Calculated properties

SrF₂(111) with an InSiTe₃(0001) overlayer by r2SCAN+rVV10 with HSE06 band edges → valence offset (film less substrate) 3.77 eV, conduction offset (film less substrate) -4.43 eV
rhombohedral Cu1 Ga2 Mg1 Pt4 [R3̄m, No. 166] by r2SCAN → states at the Fermi level per eV per atom of its element (Pt 5d) 0.43, states at the Fermi level per eV per atom of its element (Cu 3d) 0.13, states at the Fermi level per eV per atom of its element (Ga 4s) 0.071, states at the Fermi level per eV per atom of its element (Ga 4p) 0.38
rhombohedral C1 Hf2 S1 [R3m, No. 160] by r2SCAN → permittivity at 633 nm (ε1) 2.3, permittivity at 633 nm (ε2) 14
tetragonal Be1 Mn1 S2 [I4̄2d, No. 122], at 4.5 GPa by WC → volume 15.8 Å³ per atom
triclinic Ba3 O4 Pt1 [P1̄, No. 2] by r2SCAN → volume 18.6 Å³ per atom
Pm-3m FeRh(100) on Fm-3m Ir(100) by r2SCAN+rVV10 → work of separation 5.15 J/m², shortest distance across 2.41 Å
P63/m Nb3Te4(10-10) on P3121 Te(10-10) by r2SCAN+rVV10 with HSE06 band edges (remark: this method failed a lab check: a barrier's change between two metals on one substrate) → electron barrier 0.144 eV, hole barrier 0.268 eV
FeZnGe [Pmmm] by r2SCAN → states at the Fermi level per eV per atom of its element (Fe 3d) 0.82, states at the Fermi level per eV per atom of its element (Zn 3d) 0.009, states at the Fermi level per eV per atom of its element (Ge 4s) 0.003, states at the Fermi level per eV per atom of its element (Ge 4p) 0.080
Mg6NiAg5 [Immm] by r2SCAN → elastic constant (C11) 134 GPa, elastic constant (C12) 63.7 GPa, elastic constant (C13) 24.7 GPa, elastic constant (C22) 92.3 GPa, elastic constant (C23) 65.5 GPa, elastic constant (C33) 131 GPa
La4GeSe3 [I4/mmm] by r2SCAN+rVV10 → mean Bader charge (La) 1.57 e, mean Bader charge (Ge) -1.88 e, mean Bader charge (Se) -1.46 e
tetragonal Ga9 Sn1 Y2 [P4/mmm, No. 123] by r2SCAN → mean Bader charge (Y) 1.50 e, mean Bader charge (Ga) -0.35 e, mean Bader charge (Sn) 0.11 e
Ge7C [P-43m] by GFN1-xTB (tight binding) → bulk modulus 84 GPa
Ba2CuOsO6 [I4/mmm] by r2SCAN+U → states at the Fermi level 0.58 per eV per atom
orthorhombic ordered KLi₂As₀.₅Sb₀.₅ [Pmm2, No. 25] by r2SCAN → lowest optical phonon at the zone centre (negative if imaginary) 65.99 cm⁻¹
triclinic ordered Mg₀.₂Zn₀.₈Te₀.₄Se₀.₆ [P1, No. 1] by LDA → hole mass (harmonic mean over directions) 0.247 m_e
monoclinic Rh1 Sb3 Sr3 [C2/m, No. 12] by r2SCAN+rVV10 → states at the Fermi level per eV per atom of its element (Sr 4d) 0.25, states at the Fermi level per eV per atom of its element (Rh 4d) 0.81, states at the Fermi level per eV per atom of its element (Sb 5s) 0.019, states at the Fermi level per eV per atom of its element (Sb 5p) 0.42
cubic Ge1 Mg6 O8 [Fm3̄m, No. 225], p-type transport by HSE06+SOC → Seebeck coefficient at 900 K (doping 1e+18 per cm³) 899 μV/K, Seebeck coefficient at 900 K (doping 1e+19 per cm³) 701 μV/K, Seebeck coefficient at 900 K (doping 1e+20 per cm³) 503 μV/K, Seebeck coefficient at 900 K (doping 1e+21 per cm³) 305 μV/K
Mo [Im-3m], +1% uniaxial strain along [110], other dimensions held by r2SCAN → theoretical band gap 0.00 eV [observed: unstrained Mo (Im-3m): band gap = 0 eV (a metal, no gap)]
TbPO₄(110) with a CdF₂(111) overlayer by r2SCAN+rVV10 with HSE06 band edges (remark: 4f levels left out) → valence offset (film less substrate) -1.59 eV, conduction offset (film less substrate) -4.27 eV
tetragonal La3 N3 Ni2 Si2 [I4/mmm, No. 139] by r2SCAN → electrons per atom (filled shells, Si 3p) 2.5, band centre from the Fermi level (filled shells, Si 3p) -3.89 eV, electrons per atom (filled shells, N 2p) 4.0, band centre from the Fermi level (filled shells, N 2p) -3.04 eV
Au8ZnAl2 [C2/m] by r2SCAN → interband ε2 (3 eV) 7.3, interband ε2 (5 eV) 4.8
K2ThSeS2 [C2/m], Ba on K's site, site 2d at 0 0.5 0.5 by r2SCAN+rVV10 with HSE06 band edges (remark: further charges may be stable) → unpaired electrons (charge +1) 0.00, unpaired electrons (charge 0) 1
monoclinic copper(II) uranate [P2₁/c, No. 14] by r2SCAN+U → electrons per atom (filled shells, O 2p) 4.6, band centre from the valence band top (filled shells, O 2p) -2.59 eV
orthorhombic Cu3 Ni1 [Pmmm, No. 47] by r2SCAN → plasma energy (a) 6.1 eV, plasma energy (b) 6.2 eV, plasma energy (c) 5.9 eV